potassium metaniobate [Amm2, No. 38], C-for-O substitution (CO) (6-fold site), 1-in-18 replacement / r²SCAN (remark: doubtful: differences from other cells or methods may come from unequal k-meshes, smearings or other settings) / maximum local spin moment 1.127 μB